When Ba2CaSi4B2O14 (space group No. 121) is calculated with r2SCAN, the n (E ⊥ c) is 1.637 and the refractive index for light polarized along the c axis is 1.630.